Calculated properties

Formula; Space group; Theory; Hyperbolic spectral bandwidth Δ(ħω) [eV]; Mean imaginary part of the interband dielectric function from 800 to 2500 nm
Y2Pd2Cu; C2/m; r²SCAN; 0.00; 35
La4RhSn; C2/c; r²SCAN; 0.00; 37
Ba3MgIn; Cmcm; r²SCAN; 0.00; 30
CaCu2Ga3; P6/mmm; r²SCAN; 0.00; 29
Sc2Al; I4/mmm; r²SCAN; 0.00; 36
Cu2AgZn2; C2/m; r²SCAN; 0.00; 19
LaYBiO2; I4mm; r²SCAN; 1.74; 0.54
Hf2NiZnN; P4/nmm; r²SCAN; 0.12; 30
Mg6AlSn; P4/mmm; r²SCAN; 0.00; 38
Ca5MgAg6; Immm; r²SCAN; 0.00; 26
Y2IrPdC; P4/mmm; r²SCAN; 0.00; 20
TaRu5; Cmmm; r²SCAN; 0.00; 75
Cu5InGe; P4/mmm; r²SCAN; 0.00; 18
Hf2ZrSb; Cmcm; r²SCAN; 0.00; 32
Ti5Mo4In; P4/mmm; r²SCAN; 0.00; 44
Pd3IrTe8; C2/m; r2SCAN+rVV10; 0.00; 48
Ca2HfPt4Ga3; P-4m2; r²SCAN; 0.00; 42
Y2PtGa; P4/mmm; r²SCAN; 0.00; 25
YPdAg; I4mm; r²SCAN; 0.00; 27
Sc4Mg5Ni2; P2/m; r²SCAN; 0.00; 45
Sr2Pd2Al; Fdd2; r²SCAN; 0.00; 40
Rh4SiB; C2/c; r²SCAN; 0.00; 51
Zr3C2Sb; P6_3/mmc; r²SCAN; 0.00; 34
Sc5RuIr4; P4/mmm; r²SCAN; 0.00; 53
YMgCu2Ga2; P-3m1; r²SCAN; 0.00; 32
La3Ni2Pd2Si4; Immm; r²SCAN; 0.00; 31
Ca3Y3Pd4; Amm2; r²SCAN; 0.00; 41
La3IrAl3Ge2; P-62m; r²SCAN; 0.03; 14
CaPd2Ga; R-3m; r²SCAN; 0.18; 4.7
La2Mg3Cu2; C2/m; r²SCAN; 0.00; 46
SrPt2SnSb; P2_1/m; r²SCAN; 0.00; 26
LuGe2; Cmcm; r²SCAN; 0.00; 33